Q: What does PBEsol give for Zr<sub>2</sub>WTi<sub>3</sub> [R-3m]?
A: The lowest optical phonon at the zone centre (negative if imaginary) is -39.30 cm⁻¹.

Q: What does PBEsol give for CaZn<sub>2</sub>P<sub>2</sub> [P-3m1] (remark: without LO-TO splitting)?
A: The highest zone-center phonon is 298 cm-1.

Q: What does r2SCAN give for orthorhombic N4PuSm2 [Pbam]?
A: The formation energy is -1.50 eV/atom.

Q: What does r2SCAN give for Sr<sub>4</sub>Pd<sub>3</sub>Au [Pmm2]?
A: The states at Fermi level with spin-orbit coupling is 0.37 per eV per atom.